Task: estimate the DD-r2SCANH with spin-orbit coupling result for monoclinic Cl1 H2 La1 O2 (P21/m).
Answer: calculated bandgap energy 7.97 eV

Task: estimate the HSE result for monoclinic Bi1 F5 (C2/c).
Answer: calculated bandgap energy 3.77 eV

Task: estimate the r²SCAN result for orthorhombic Ag1 F5 Ti1 (Imm2).
Answer: calculated bandgap energy 3.16 eV

Q: What does LAK give for rhombohedral Tl1 Y1 (R-3m)?
A: The calculated bandgap energy is 0.00 eV.